[r²SCAN+U fit to orders, mean field] VTiCl₆ in No. 148, transition: Curie: mean-field estimate of the Curie point from Jij fitted to spin-configuration energies = 47 K
[r²SCAN fit to orders, mean field] CrThTe3 in Pnma: mean-field estimate of the Curie point from Jij fitted to spin-configuration energies = 214 K